According to DFT-HSE06, SrCa$_{4}$Mg [P4/mmm, tetragonal] has a volume of the conventional unit cell of 252.0 Å³, a number of formula units Z of 1 and a volume per atom of 42.01 Å³.
According to DFT-r2SCAN, MoSiP [C2/m] has a volume of the unit cell (12 atoms) of 181.7 Å³.
At the DFT-r2SCAN level, NaLuTi$_{2}$O$_{6}$ [Pmn2$_{1}$, orthorhombic] shows a volume of the conventional unit cell of 215.4 Å³ and a number of atoms in the cell of 20.
At the SevenNet-0 (machine-learned potential) level, Tl2Ti2O7 [C2/m] shows a unit cell volume (Z = 2) of 331.7 Å³ and a volume per atom of 15.08 Å³.
At the PET-MAD-S 1.6 (machine-learned potential) level, Sn$_{3}$Ge$_{5}$ [P$\bar{4}$3m, cubic] shows a cell volume of 220.0 Å³ and a number of formula units Z of 1.
At the r2SCAN+rVV10 level, C$_{10}$H$_{9}$BrO$_{5}$ [P$\bar{1}$, triclinic] shows a unit cell volume (Z = 2) of 480.5 Å³.
At the MS-B86bl level, RuCuAl$_{4}$ [P3m1, trigonal] shows a cell volume V (6 atoms) of 89.34 Å³.
According to DFT-r2SCAN, Th$_{4}$C$_{2}$O [C2/m, monoclinic] has a unit cell volume (14 atoms) of 289.5 Å³.
According to revPBE+D3, Föppl-structure lithium peroxide has a volume of the conventional unit cell of 64.06 Å³ and a number of atoms in the cell of 8.
According to GFN1-xTB (tight binding), Si$_{6}$Sn$_{2}$CGe$_{3}$ [Fmm2, orthorhombic] has a unit cell volume (48 atoms) of 1073 Å³.
According to DFT-r2SCAN, β-lithium stannate has a volume of the conventional unit cell of 476.6 Å³ and a number of atoms in the cell of 48.
At the PET-OMat-S+D3(BJ) (machine-learned potential) level, In$_{4}$Ge$_{4}$Te$_{3}$S [Pm, monoclinic] shows a volume of the unit cell of 357.0 Å³ and a number of atoms in the cell of 12.
According to PBE+U, YV$_{2}$SbO$_{6}$ [R3, rhombohedral] has a unit cell volume (hexagonal axes) of 377.7 Å³ and a number of atoms in the cell of 30.
According to DFT-PBEsol, Mo$_{4}$Sn$_{3}$PbO$_{16}$ [R3, rhombohedral] has a unit cell volume (hexagonal axes, 72 atoms) of 1163 Å³ and a volume per atom of 16.15 Å³.
According to BEEF-vdW, α-bismuth has a unit cell volume (hexagonal axes) of 233.1 Å³ and a number of atoms in the cell of 6.
According to optB88-vdW, CsRbAu$_{2}$O$_{2}$ [Immm, orthorhombic] has a cell volume of 596.6 Å³, a number of atoms in the cell of 24 and a volume per atom of 24.86 Å³.
According to r2SCAN+rVV10, Zn$_{4}$P$_{2}$BrCl [I$\bar{4}$2m, tetragonal] has a unit cell volume of 353.3 Å³ and a number of atoms in the cell of 16.
According to DFT-PBEsol, HfGeO$_{4}$ (hafnium germanate) [Cmmm, orthorhombic] has a volume of the unit cell of 131.1 Å³ and a number of atoms in the cell of 12.
At the MACE-MPA-0 (machine-learned potential) level, SrPtIn [Pnma, orthorhombic] shows a unit cell volume of 304.0 Å³ and a number of atoms in the cell of 12.
According to SCAN+rVV10, Al2B [P63/mmc] has a conventional cell volume of 92.27 Å³ and a number of formula units Z of 2.
At the DFT-r2SCAN level, BaPdAs2 [Cmcm] shows a conventional cell volume (Z = 4) of 377.9 Å³.
At the OFR2 level, Ta$_{5}$Pd$_{2}$ [I4/mmm, tetragonal] shows a volume of the unit cell (Z = 2) of 235.8 Å³.
According to DFT-HSE06, InAuCu$_{2}$Sn$_{8}$ [I4/mmm, tetragonal] has a unit cell volume of 604.2 Å³ and a number of formula units Z of 2.
At the HSEsol level, Cs$_{2}$Pt$_{3}$Se$_{5}$ [R$\bar{3}$m, rhombohedral] shows a cell volume (hexagonal axes, 30 atoms) of 907.5 Å³.